Calculated properties

TiNi$_9$Ge$_2$ in P4/mmm | r²SCAN | net magnetic moment 0.00 μB per atom
BaSr$_2$BiN in P4/mmm | r2SCAN+rVV10 | states at Fermi level with spin-orbit coupling 0.014 per eV per atom
BiPd$_2$Te$_3$ in P$\bar{3}$m1 | r2SCAN+rVV10 | bulk modulus 62 GPa
Sr$_2$Pb(001) surface in Pnma, d$_{slab}$ = 5.0 Å | HISS+SOC (remark: doubtful: the gap is so narrow that the bands may be crossed or inverted) | calculated smallest direct gap 0.124 eV
AgBiSe2 in P-3m1 | r2SCAN+rVV10 | mean Bader charge (Ag) 0.40 e | mean Bader charge (Bi) 1.09 e | mean Bader charge (Se) -0.74 e
AlB2-type niobium diboride in P6/mmm, Nb 3d5/2 core electrons | HSE06 | binding energy from the Fermi level 202.82 eV
Ba$_2$Ce$_3$Se$_8$ in C2/m | r2SCAN+rVV10 | electron density of states mass 33 m_e | effective density of conduction states at 300 K 4.7e+21 per cm³ | distance to the next conduction band 0.00 eV | hole mass 2.4 m_e | hole density of states mass 3.9 m_e | effective density of valence states at 300 K 1.9e+20 per cm³
BiInSe$_3$ in Cmc2$_1$, electrons as charge carriers | r2SCAN + spin-orbit coupling (remark: The undoped crystal's own electrons and holes change the coefficient by 10 μV/K or more up to 10¹⁸ per cm³ at 900 K, and the second set's often at heavier doping and lower temperature too. Those values hang on the gap, and on giving electrons and holes the same relaxation time. r2SCAN usually makes a gap too narrow. HSE06 gives these bands a gap of 1.15 eV) | highest power factor over relaxation time (with a coefficient of at least 100 microvolt per K, 300 K) 2.7 ×10¹⁰ W/(m K² s) | highest power factor over relaxation time (with a coefficient of at least 100 microvolt per K, 600 K) 20 ×10¹⁰ W/(m K² s)
Sc$_2$Ti$_4$O$_{11}$ in C2/m | PBEsol (remark: without LO-TO splitting) | highest zone-center phonon frequency 923 cm⁻¹
CaMo$_6$Te$_6$ in P$\bar{6}$ | r2SCAN+rVV10 | absorption of a small sphere in water (400 to 700 nm) 6.9 μm²/μm³ | absorption of a small sphere in water (700 to 1350 nm) 1.9 μm²/μm³
Ca2AuGa3 in Fmmm | r²SCAN | states at Fermi level with spin-orbit coupling 0.41 per eV per atom
Pm-3m ZrRu(110) on Im-3m Ta(110) | r2SCAN+rVV10 | work of separation 5.38 J/m² | shortest distance across 2.76 Å | contact potential -0.699 eV